PET-OMat-S (machine-learned potential) predicts that GaRuMnTa (F-43m) has a modulus of rigidity (Hill average) of 89.37 GPa, an E_Hill of 235.7 GPa, an elastic tensor component C11 of 302.6 GPa, an elastic tensor component C12 of 173.8 GPa, an elastic tensor component C44 of 111.3 GPa and a ν_VRH of 0.319.